According to r2SCAN+U, Mg4VO5 in I4/m has an elastic shear modulus of 129 GPa and a Young's modulus of elasticity of 309 GPa.
According to r²SCAN, the (110) face of Ca5As4P4 in C2/m, #12 (P termination above As) has a computed surface band gap of 0.00 eV.
According to r²SCAN, B in R-3m has a ΔEf of 0.2 eV per atom. In the lab, B (amorphous) shows a formation enthalpy of 0.9 kcal/mol (298 K, relative to crystalline beta boron).
At the PBEsol level, TiLa2CaO6 in C2/m, #12 shows a ΔEf of -3.4 eV per atom.
At the r²SCAN level, Zn2TiSc in P4/mmm, #123 shows an electronic density of states at the Fermi level N(EF) of 0.46 per eV per atom.
At the r2SCAN+rVV10 level, C20H20Br4I2N4 in P-1, #2 shows an average volume per atom of 12 Å3/atom.
According to r2SCAN+rVV10, OsCaBr6 in C2/m, #12 has an E(VB) − E(VB−1) in the spin channel of the valence-band maximum of 0.41 eV.
At the r²SCAN level, the (010) surface of HgZn2S3 in Fdd2 (ending in HgZnS2 over S) shows a surface energy γ of 0.4 J/m^2.
According to r2SCAN+rVV10, In3RbBr6 in P21/c, #14 has an average volume per atom of 34 Å3/atom.
At the MACE-MPA-0 (machine-learned potential) level, Re3MoS4Te4 in R3m shows an average volume per atom of 22 Å3/atom.
According to r2SCAN+rVV10, Rb3LaBi2S6 in C2/m has an elastic stiffness C46 of 12.3 GPa.
At the r²SCAN level, Pt6Pd5Mg in Immm, #71 shows an EFG Vzz (Mg) of 0.14 ×10²¹ V/m², an EFG asymmetry (Mg) of 0.69, a magnitude of the Mg quadrupole coupling constant of 0.689 MHz and a highest zero-field quadrupole resonance frequency of the Mg nuclei of 0.192 MHz.
According to r2SCAN + spin-orbit coupling, negative charge carriers (e⁻) in La3BO3S3 in P-1, #2 has a thermoelectric power (TEP) at 600 K with doping of 1e+18 per cubic centimetre of -562 μV K⁻¹, a thermoelectric power (TEP) at 600 K with doping of 1e+19 per cubic centimetre of -364 μV K⁻¹, a thermoelectric power (TEP) at 600 K with doping of 1e+20 per cubic centimetre of -167 μV K⁻¹ and a thermoelectric power (TEP) at 600 K with doping of 1e+21 per cubic centimetre of -30 μV K⁻¹.
According to HSE06, InAg2 in Cmcm, #63 (+1.5% biaxial strain in the (001) plane) has an average volume per atom of 20 Å3/atom.
According to r²SCAN, Rh6ScGeP3 in P-6, #174 has a reflectivity at 450 nm of 48 %, a reflectivity at 550 nm of 51 %, a reflectivity at 633 nm of 51 % and a reflectivity at 650 nm of 50 %.
According to r²SCAN, Au6PtPd3 in P21/m, #11 has an unscreened plasma frequency of 5.70 eV, a r.m.s. Fermi speed of 7.34 ×10⁵ m/s, a λ × ρ0 of 12.0 ×10⁻¹⁶ Ω m², an ωp,min of 5.60 eV, a highest plasma frequency ωp in any direction of 5.79 eV and a ρλ product along the best axis of 11.6 ×10⁻¹⁶ Ω m².